ordered AgGe0.5Si0.5S2 (space group Pmn2_1)
functional: r2SCAN meta-GGA
second-order elastic constant C11: 113 GPa
second-order elastic constant C12: 29.7 GPa
second-order elastic constant C13: 36.6 GPa
second-order elastic constant C22: 61.4 GPa
second-order elastic constant C23: 26.5 GPa
second-order elastic constant C33: 86.9 GPa

TiTaAl (space group P6_3/mmc)
functional: PET-MAD-S 1.6 (machine-learned potential)
mean atomic volume: 16.6 Å³/atom

Co2Sn3 (space group P6_3/mmc)
functional: r2SCAN meta-GGA
N_3d(E_F) of Co in states/(eV·Co atom): 0.44
N_5s(E_F) of Sn in states/(eV·Sn atom): 0.027
N_5p(E_F) of Sn in states/(eV·Sn atom): 0.20

PtCuAu3 (space group C2/c)
functional: r2SCAN meta-GGA
Im ε_inter at ħω = 3 eV: 9.6
Im ε_inter at ħω = 5 eV: 5.1

ordered Ba0.75Sr0.25Mg (space group P4/mmm), +1.5% axial strain in the [001] direction
functional: DFT-LDA
D(E) averaged from about 0.2 eV below to about 0.2 eV above E_F: 0.765 states/eV per atom
uniaxial stress σ (positive in tension): 0.228 GPa

ordered Hg0.5Cd0.5S0.5Te0.25Se0.25 (space group R3m), superlattice, 1/1 stacking
functional: DFT (PBEsol)
mean atomic volume: 28.2 Å³/atom

Rh2VO6 (space group P42/mnm)
functional: r2SCAN meta-GGA
D_calc: 6.41 g/cm3
energy above the convex hull of competing phases: 24 meV per atom
atomisation energy per atom: 5.15 eV/atom
density of states at the Fermi level: 0.28 per eV per atom

PtSiBi (space group C2/m)
functional: r2SCAN meta-GGA
reflectance dip wavelength: 420 nm
dip reflectivity R_dip: 50 %

BaPt2SnSb (space group P2_1/m)
functional: r2SCAN meta-GGA
Im ε_inter at ħω = 3 eV: 7.0
Im ε_inter at ħω = 5 eV: 7.9

RaScAtO6 (space group P312)
functional: r2SCAN meta-GGA
E_above_hull: 57 meV per atom
D_calc: 6.15 g/cm3
DFT+SOC formation energy: -1.821 eV/atom

Ti8AlC4 (space group I4/m)
functional: r2SCAN meta-GGA
reflectance at a wavelength of 450 nm: 42 %
reflectance at a wavelength of 550 nm: 46 %
reflectance at a wavelength of 633 nm: 47 %
reflectance at a wavelength of 650 nm: 47 %

Al2GeO5 (space group Cmcm), n-type carriers
functional: r²SCAN with spin–orbit coupling
maximum power factor divided by relaxation time at room temperature: 2.8 ×10¹⁰ W/(m K² s)
maximum power factor divided by relaxation time at 600 K: 7.5 ×10¹⁰ W/(m K² s)
maximum power factor divided by relaxation time at 900 K: 14 ×10¹⁰ W/(m K² s)

Cs2LiVO4 (space group Cmc2_1), (041) face, Cs-terminated, with CsO, O and V beneath and, on the other side, Cs-terminated, with O, CsLi, 2 O, Li and V beneath
functional: r2SCAN meta-GGA
surface energy averaged over both terminations: 0.29 J/m^2
occupied surface-state energy referenced to the valence band top: 0.32 eV
mean surface stress (f_xx + f_yy)/2 (tension positive): 0.3 N/m

LiN3 (space group C2/m), Mg substituting for Li, 1 in 12
functional: HSE06 hybrid DFT
theoretical widest gap in the density of states around E_F: 4.348 eV
theoretical E_gap (HOMO-LUMO): 0.000 eV

Ca2CeN2 (space group R-3m)
functional: r²SCAN+rVV10
mean atomic volume: 20.4 Å³/atom

La2ZnCoO6 (space group R-3)
functional: r²SCAN+U and HSE06
total (electronic + ionic) dielectric constant: 26.5

Ba4BiI5 (space group Immm), shear strain of +1.12% between the [010] and [001] directions
functional: PET-OMat-S+D3(BJ) (machine-learned potential)
ΔE vs. the undeformed cell: 0.080 meV per atom
shearing stress: 0.046 GPa

BiTlF6 (space group R-3), +2.4% equibiaxial strain in (10-10)
functional: r2SCAN meta-GGA
frequency of the lowest Γ-point optical mode (negative values denote imaginary frequencies): 48.74 cm⁻¹
average ε_∞: 2.897
direction-averaged n(0): 1.702

ordered Nb0.4Ta0.6 (space group C2/m), constrained to the Nb2Mo3 lattice
functional: PET-OMat-S (machine-learned potential)
frequency of the lowest Γ-point optical mode (negative values denote imaginary frequencies): 89.63 cm⁻¹

ordered SrMg1.5Zn0.5Sn2 (space group P-4m2)
functional: r2SCAN meta-GGA
mean atomic volume: 27.0 Å³/atom

Bi7O5F11 (space group C2), n-type carriers
functional: HSE06 with spin–orbit coupling
900 K Seebeck coefficient when doped to 1e+18 carriers per cubic centimeter: -738 μV K⁻¹
900 K Seebeck coefficient when doped to 1e+19 carriers per cubic centimeter: -540 μV K⁻¹
900 K Seebeck coefficient when doped to 1e+20 carriers per cubic centimeter: -342 μV K⁻¹
900 K Seebeck coefficient when doped to 1e+21 carriers per cubic centimeter: -152 μV K⁻¹

La3ZnN (space group Pnma)
functional: r²SCAN+rVV10
magnitude of the N quadrupole coupling constant: 0.285 MHz
frequency of the uppermost N NQR line: 0.260 MHz

potassium aluminate (space group Pna2_1)
functional: r2SCAN meta-GGA
remark: without LO-TO splitting
maximum zone-center phonon frequency (no LO-TO splitting): 915 cm⁻¹

nitronium hexafluoroantimonate (space group Cmmm)
functional: r²SCAN+rVV10
E_above_hull: 0.0 meV per atom
atomisation energy per atom: 3.66 eV/atom
D_calc: 3.62 g/cm3
DFT+SOC formation energy: -1.796 eV/atom

BaZnTe2O7 (space group Ama2), electron self-trapping
functional: r2SCAN meta-GGA
polaron binding energy: 0.60 eV
level depth from the CBM (E_CBM − E): 1.97 eV
structural distortion energy ΔE_dist: 1.37 eV
hopping energy barrier E_hop: 0.29 eV

Fr3AuSn4 (space group Pmmn)
functional: r2SCAN meta-GGA
mean Bader effective charge Q_B of Fr: 0.73 e
mean Bader effective charge Q_B of Au: -0.85 e
mean Bader effective charge Q_B of Sn: -0.33 e

Y2RuZn4 (space group P4/nmm)
functional: r2SCAN meta-GGA
theoretical band gap: 0.00 eV

a-Ge28As28Te23Se21 (at.%)
functional: r²SCAN+rVV10
remark: a learned potential made the glass; its conductivities tend to be high
300 K min. thermal conductivity (Cahill-Pohl): 0.31 W/(m·K)
Cahill minimum lattice thermal conductivity κ_min at high temperature: 0.31 W/(m·K)
longitudinal elastic wave speed: 2.55 km/s
transverse elastic wave velocity: 1.39 km/s

ordered Sr0.5Ca1.5LaBiO6 (space group P1)
functional: PBEsol, on the structure from r²SCANh
PBEsol high-frequency dielectric constant: 4.52

rutile-type ruthenium dioxide, +1% equibiaxial strain in (110)
functional: PET-OMAD-S (machine-learned potential)
ΔE vs. the undeformed cell: 4.194 meV per atom
average in-plane stress (tensile positive): 6.473 GPa

Fe2Ir9Cu (space group P4/mmm)
functional: r2SCAN meta-GGA
net magnetic moment μ: 0.00 Bohr magnetons per atom

LiNbO3-type ZnTiO3 (space group R3c), Cd substituting for Zn, 1 in 8
functional: r2SCAN meta-GGA
substitution energy: 0.89 eV